GGA-PBE run on orthorhombic Li₄Y₃Mg₂Si₅ in Immm, no. 71 finished: density = 3.08 g/cm³, cohesive energy = 3.62 eV/atom, states at Fermi level = 0.36 per eV per atom
r2SCAN+rVV10 run on NaZn2InSe4 in R-3m finished: net magnetic moment = 0.00 μB/atom
GGA-PBEsol run on zinc-blende GaN finished: computed smallest direct gap = 1.727 eV; vs experiment: band gap = 3.28 eV (zincblende, 0 K)
SevenNet-l3i5+D3(BJ) (machine-learned potential) run on monoclinic Sb₆SSe₂Te₆ in Cm, no. 8, nanosheet, 2-layer finished: cleavage energy = 0.46 J/m2